Calculated properties

ScInAlN3 [P3m1, trigonal] / GGA-PBEsol (remark: without LO-TO splitting) / highest zone-center phonon frequency: 664 cm-1
MnFeCrS4 [Imma, orthorhombic] / r²SCAN / largest atomic moment: 3.93 μB / magnetisation: 0.27 T / size of the spin polarisation at Fermi level: 100 % / lead of parallel spins over the best other order: -132 meV per magnetic atom
LuFeCo [Imma] / GGA-PBE / density: 10.57 g/cm³ / energy above competing phases: -10 meV/atom / cohesive energy: 4.94 eV/atom / states at Fermi level: 0.83 per eV per atom
Hg2SeS [R3m, rhombohedral] / HSE06+D3 / density: 8.01 g/cm³ / energy above competing phases: 13 meV/atom
Nb2OsAl3 [P63/mmc, hexagonal] / r²SCAN / net magnetic moment: 0.0 μB/atom
TlGaTe2 [I4/mcm, tetragonal] / r2SCAN, of the electrons alone, at long wavelengths / birefringence: 0.161 / refractive index: 3.428
InGeO3 [P-31m, trigonal] / r²SCAN / density: 5.32 g/cm³ / energy above competing phases: 19 meV/atom / cohesive energy: 4.69 eV/atom
Na3TlFe2O6 [C2/m, monoclinic] / r2SCAN+U / volume: 12 Å³/atom